Computed values

BaHo$_{2}$NiO$_{5}$ [Immm, No. 71]; PBEsol, harmonic; vibrational entropy at 298 K by PBEsol 228.6 J/(mol K); lowest phonon among the waves that double the cell (negative if imaginary) by PBEsol 39 cm⁻¹; highest phonon at Γ without the LO shift by PBEsol 769 cm⁻¹; mean phonon frequency by PBEsol 273 cm⁻¹; zero-point energy by PBEsol 50.8 meV per atom; ratio of the lowest phonon gap's upper edge to its lower (1 if there is no gap) by PBEsol 1.21
TbCo2B2 [I4/mmm, no. 139]; PBEsol, harmonic; vibrational entropy at 298 K by PBEsol 101.5 J/(mol K); lowest phonon among the waves that double the cell (negative if imaginary) by PBEsol 95 cm⁻¹; highest phonon at Γ without the LO shift by PBEsol 611 cm⁻¹; mean phonon frequency by PBEsol 343 cm⁻¹; zero-point energy by PBEsol 63.8 meV per atom; ratio of the lowest phonon gap's upper edge to its lower (1 if there is no gap) by PBEsol 1.27
HoTaB$_{4}$ [P6/mmm, No. 191]; PBEsol, harmonic; vibrational entropy at 298 K by PBEsol 87.6 J/(mol K); lowest phonon among the waves that double the cell (negative if imaginary) by PBEsol 96 cm⁻¹; highest phonon at Γ without the LO shift by PBEsol 796 cm⁻¹; mean phonon frequency by PBEsol 468 cm⁻¹; zero-point energy by PBEsol 87.0 meV per atom; ratio of the lowest phonon gap's upper edge to its lower (1 if there is no gap) by PBEsol 1.89
ThSbTe [P4/nmm, No. 129]; PBEsol, harmonic; vibrational entropy at 298 K by PBEsol 133.8 J/(mol K); lowest phonon among the waves that double the cell (negative if imaginary) by PBEsol 29 cm⁻¹; highest phonon at Γ without the LO shift by PBEsol 154 cm⁻¹; mean phonon frequency by PBEsol 102 cm⁻¹; zero-point energy by PBEsol 18.9 meV per atom; ratio of the lowest phonon gap's upper edge to its lower (1 if there is no gap) by PBEsol 1
vacancy-ordered double perovskite Cs2I6Pd; PBEsol, harmonic; vibrational entropy at 298 K by PBEsol 502.2 J/(mol K); lowest phonon among the waves that double the cell (negative if imaginary) by PBEsol 19 cm⁻¹; highest phonon at Γ without the LO shift by PBEsol 201 cm⁻¹; mean phonon frequency by PBEsol 74 cm⁻¹; zero-point energy by PBEsol 13.7 meV per atom; ratio of the lowest phonon gap's upper edge to its lower (1 if there is no gap) by PBEsol 1.18
HfAu4 [P21/m]; PBEsol, harmonic; vibrational entropy at 298 K by PBEsol 224.0 J/(mol K); lowest phonon among the waves that double the cell (negative if imaginary) by PBEsol 27 cm⁻¹; highest phonon at Γ without the LO shift by PBEsol 152 cm⁻¹; mean phonon frequency by PBEsol 100 cm⁻¹; zero-point energy by PBEsol 18.7 meV per atom; ratio of the lowest phonon gap's upper edge to its lower (1 if there is no gap) by PBEsol 1
B2 TiZn [Pm-3m]; PBEsol, harmonic; vibrational entropy at 298 K by PBEsol 62.8 J/(mol K); lowest phonon among the waves that double the cell (negative if imaginary) by PBEsol 46 cm⁻¹; highest phonon at Γ without the LO shift by PBEsol 234 cm⁻¹; mean phonon frequency by PBEsol 185 cm⁻¹; zero-point energy by PBEsol 34.4 meV per atom; ratio of the lowest phonon gap's upper edge to its lower (1 if there is no gap) by PBEsol 1